First-principles data

With r2SCAN, we obtain for tetragonal Ca$_3$YO$_4$ in I4/mmm, No. 139 a minimum ħω_p over polarizations of 3.66 eV, a plasma frequency anisotropy ω$_p$,mid/ω$_p$,max along the principal axes of 1, an α$_{sol}$ (flat surface) of 39 %, a visible light transmittance of a film 10 nm thick of 97 %, a Q$_{LSP}$ (−ε′/ε″) at 633 nm of 2.98 and a power reflection coefficient at 633 nm of 73 %.

With r2SCAN, we obtain for orthorhombic Cu$_{24}$MgAl$_7$S$_{32}$ in Cmm2, No. 35 a minimum ħω_p over polarizations of 2.32 eV, a plasma frequency anisotropy ω$_p$,mid/ω$_p$,max along the principal axes of 0.81, an α$_{sol}$ (flat surface) of 49 %, a visible light transmittance of a film 200 nm thick of 25 %, a Q$_{LSP}$ (−ε′/ε″) at 555 nm of 0.00 and a power reflection coefficient at 555 nm of 3 %.

With r2SCAN, we obtain for Sc7O2N5 in P-1 a minimum ħω_p over polarizations of 4.68 eV, a plasma frequency anisotropy ω$_p$,mid/ω$_p$,max along the principal axes of 0.96, an α$_{sol}$ (flat surface) of 44 %, a visible light transmittance of a film 10 nm thick of 95 %, a Q$_{LSP}$ (−ε′/ε″) at 633 nm of 0.54 and a power reflection coefficient at 633 nm of 34 %.